First-principles data

## Sr2NiRh3As4 (P-4m2)
r2SCAN results
conventional cell volume (10 atoms): 185.9 Å³